First-principles data

1. Mn2Ni4AlGe in #123: r²SCAN net magnetization 1.1 μ_B/atom
2. SiPt in #51: WC D(E) averaged from about 0.2 eV below to about 0.2 eV above EF 0.371 states/eV per atom
3. Tl2AgCuF6 in Fm-3m: r²SCAN mass density 7.58 g/cm^3, E_coh 3.41 eV atom⁻¹
4. ordered Zr0.5Ti0.5N in #187: r²SCAN V/N 11 Å³/atom
5. ZrPtSi in #189: r²SCAN formation enthalpy -1.2 eV atom⁻¹
6. AgVF7 in #74: r²SCAN+U net magnetization 0.0 μ_B/atom
7. ordered Rb1.5K0.5S in #132: r²SCAN+rVV10 net magnetization 0.0 μ_B/atom
8. BaPdH3 in #221: GGA-PBEsol net magnetization 0.0 μ_B/atom
9. ordered PbBr0.5Cl1.5 in #26: r²SCAN electronic dielectric permittivity εel (r2SCAN meta-GGA) 5.05
10. manganese telluride (MnTe) in #164: r²SCAN net magnetization 0.0 μ_B/atom
11. wurtzite zinc sulfide in #186, -3% uniaxial strain along [0001], other dimensions held: GGA-PBEsol mean NN distance 2.291 Å, minimum first-shell coordination distance d_min of S 2.291 Å, longest S–neighbour distance in the first coordination sphere 2.300 Å
12. SnOBr2 in #71: HSE theoretical E_gap 2.4 eV